B2Ce [P6/mmm, no. 191]
functional: GGA-PBE
net magnetic moment: 0.00 μB per formula unit